Compound & Space group & Case & Theory & Remark & Result \\
\hline
monoclinic Cu$_2$CdGeTe$_2$Se$_2$ & C2 & $\mathrm{N_{Te}}$ & hybrid DFT (HSE06) & - & E(0/-1) - E$_{VBM}$ 0.04 eV; E$_{CBM}$ - E(0/-1) 0.75 eV \\
La$_2$O$_3$ glass & - & $\mathrm{Co_{La}}$, mean across sites & DFT (r2SCAN) & the same calculation in HSE06 failed its lab check; a learned potential made the glass & E(+1/0) - E$_{VBM}$ 0.49 eV; E(0/-1) - E$_{VBM}$ 1.49 eV; E(-1/-2) - E$_{VBM}$ 2.70 eV \\
CaF2 & Pnma & S on F's site, site 4c at 0.48 0.25 0.84 & hybrid DFT (HSE06) & further charges may be stable & E(0/-1) - E$_{VBM}$ 4.62 eV; E$_{CBM}$ - E(0/-1) 5.40 eV \\
monoclinic InSiTe$_3$ & C2/m & $\mathrm{N_{Te}}$, Wyckoff position 8j (0.24, 0.17, 0.74) & hybrid DFT (HSE06) & - & E(+1/-1) - E$_{VBM}$ 0.79 eV; E$_{CBM}$ - E(+1/-1) 0.30 eV \\
monoclinic RbBaScSi$_3$O$_9$ & P2$_1$/c & $\mathrm{H_{i}}$ & hybrid DFT (HSE06) & - & E(+1/-1) - E$_{VBM}$ 4.32 eV; E$_{CBM}$ - E(+1/-1) 2.18 eV \\
rhombohedral KNdS$_2$ & R$\bar{3}$m & $\mathrm{S_{i}}$ & hybrid DFT (HSE06) & 4f levels left out & E(+2/0) - E$_{VBM}$ 0.59 eV; E$_{CBM}$ - E(+2/0) 2.54 eV; E(0/-2) - E$_{VBM}$ 2.86 eV; E$_{CBM}$ - E(0/-2) 0.27 eV \\
orthorhombic Na$_2$PbI$_4$ & Cmmm & $\mathrm{O_{I}}$, Wyckoff position 4g (0.24, 0, 0) & r2SCAN+rVV10 with HSE06 band edges & further charges may be stable & E(0/-1) - E$_{VBM}$ 0.81 eV; E$_{CBM}$ - E(0/-1) 2.75 eV \\
rhombohedral Ba$_2$Zr$_7$O$_{16}$ & R$\bar{3}$ & $\mathrm{Ba_{Zr}}$, 18f (0.0, 0.37, 0.88) & hybrid DFT (HSE06) & - & E(0/-2) - E$_{VBM}$ 1.60 eV; E$_{CBM}$ - E(0/-2) 3.83 eV \\
triclinic ordered Ga$_{1.5}$Al$_{0.5}$O$_3$ & P$\bar{1}$ & $\mathrm{Vac_{O}}$, crystallographic site 2i, (x, y, z) = (0.23, 0.33, 0.39) & r2SCAN with HSE06 band edges & further charges may be stable & E(+2/0) - E$_{VBM}$ 2.79 eV; E$_{CBM}$ - E(+2/0) 1.84 eV \\
CuAlS2 & P-4m2 & interstitial Al & hybrid DFT (HSE06) & further charges may be stable & E(+1/-1) - E$_{VBM}$ 2.23 eV; E$_{CBM}$ - E(+1/-1) 0.53 eV \\
monoclinic Mg$_6$Se$_5$S & C2/m & $\mathrm{Al_{Mg}}$, crystallographic site 4i, (x, y, z) = (0.26, 0, 0.75) & r2SCAN with HSE06 band edges & - & E(+1/0) - E$_{VBM}$ 2.63 eV; E$_{CBM}$ - E(+1/0) 0.15 eV; E(0/-1) - E$_{VBM}$ 2.72 eV; E$_{CBM}$ - E(0/-1) 0.06 eV \\
rhombohedral Sr$_2$Zr$_7$O$_{16}$ & R$\bar{3}$ & $\mathrm{Sr_{Zr}}$, 18f (0.0, 0.37, 0.89) & hybrid DFT (HSE06) & further charges may be stable & E(0/-1) - E$_{VBM}$ 0.43 eV; E$_{CBM}$ - E(0/-1) 5.24 eV; E(-1/-2) - E$_{VBM}$ 0.94 eV; E$_{CBM}$ - E(-1/-2) 4.73 eV \\
sulvanite Cu$_3$NbS$_4$ & P$\bar{4}$3m & $\mathrm{W_{Nb}}$ & r2SCAN with HSE06 band edges & - & E(+1/0) - E$_{VBM}$ 1.83 eV; E$_{CBM}$ - E(+1/0) 0.80 eV; E(0/-1) - E$_{VBM}$ 2.53 eV; E$_{CBM}$ - E(0/-1) 0.10 eV \\
wolframite-type MgMoO4 & P2/c & Mo vacancy & hybrid DFT (HSE06) & - & E(+4/+3) - E$_{VBM}$ 0.31 eV; E$_{CBM}$ - E(+4/+3) 3.63 eV; E(-2/-3) - E$_{VBM}$ 3.28 eV; E$_{CBM}$ - E(-2/-3) 0.67 eV \\
cubic Ba$_2$TiSnO$_6$ & Fm$\bar{3}$m & $\mathrm{Fe_{Sn}}$ & r2SCAN with HSE06 band edges & further charges may be stable & E(+3/+2) - E$_{VBM}$ 0.80 eV; E$_{CBM}$ - E(+3/+2) 3.68 eV; E(+2/+1) - E$_{VBM}$ 1.01 eV; E$_{CBM}$ - E(+2/+1) 3.47 eV \\
Al3BC3 & P63cm & B vacancy, site 4b at 1/3 2/3 0.26 & hybrid DFT (HSE06) & further charges may be stable & E(0/-1) - E$_{VBM}$ 1.23 eV; E$_{CBM}$ - E(0/-1) 1.34 eV; E(-1/-2) - E$_{VBM}$ 2.10 eV; E$_{CBM}$ - E(-1/-2) 0.48 eV; E(-2/-3) - E$_{VBM}$ 2.22 eV; E$_{CBM}$ - E(-2/-3) 0.35 eV \\
alpha-PbO2-type SnO$_2$ & Pbcn & $\mathrm{Vac_{Sn}}$ & r2SCAN with HSE06 band edges & - & E(+1/0) - E$_{VBM}$ 1.82 eV; E$_{CBM}$ - E(+1/0) 1.31 eV \\
RbH2PO2 & Pnma & F on O's site & hybrid DFT (HSE06) & - & E(+1/-1) - E$_{VBM}$ 3.99 eV; E$_{CBM}$ - E(+1/-1) 2.79 eV \\
ferroelectric LiNbO3 & R3c & interstitial H & DD-RSH-CAM & - & E(+1/0) - E$_{VBM}$ 4.92 eV; E$_{CBM}$ - E(+1/0) 1.29 eV; E(0/-1) - E$_{VBM}$ 5.75 eV; E$_{CBM}$ - E(0/-1) 0.45 eV \\
BaHf(BO3)2 & R-3c & Hf on Ba's site & hybrid DFT (HSE06) & - & E(+2/+1) - E$_{VBM}$ 4.15 eV; E$_{CBM}$ - E(+2/+1) 2.44 eV; E(+1/0) - E$_{VBM}$ 4.68 eV; E$_{CBM}$ - E(+1/0) 1.91 eV; E(0/-1) - E$_{VBM}$ 5.27 eV; E$_{CBM}$ - E(0/-1) 1.33 eV \\
CaTa2O(P4O13)(P2O7) & C2/m & Ta on Ca's site & r2SCAN with HSE06 band edges & further charges may be stable & E(+3/+2) - E$_{VBM}$ 3.32 eV; E$_{CBM}$ - E(+3/+2) 1.50 eV \\
cubic Ca$_2$AuSb & Fm$\bar{3}$m & $\mathrm{Te_{Sb}}$ & DD-RSH-CAM & - & E(+1/0) - E$_{VBM}$ 0.18 eV; E$_{CBM}$ - E(+1/0) 0.00 eV \\
InGaZnO$_4$ glass & - & $\mathrm{Pd_{In}}$, mean across sites & DFT (r2SCAN) & the same calculation in HSE06 failed its lab check; a learned potential made the glass & E(+1/0) - E$_{VBM}$ 0.36 eV; E(0/-1) - E$_{VBM}$ 1.11 eV; E(-1/-2) - E$_{VBM}$ 2.61 eV; E(-2/-3) - E$_{VBM}$ 2.87 eV; E(-1/-3) - E$_{VBM}$ 2.79 eV \\
wolframite-type InVO$_4$ & - & $\mathrm{O_{i}}$ & hybrid DFT (HSE06) & further charges may be stable & E(+3/+2) - E$_{VBM}$ 0.63 eV; E$_{CBM}$ - E(+3/+2) 2.41 eV; E(+2/0) - E$_{VBM}$ 1.13 eV; E$_{CBM}$ - E(+2/0) 1.90 eV; E(0/-2) - E$_{VBM}$ 2.54 eV; E$_{CBM}$ - E(0/-2) 0.50 eV \\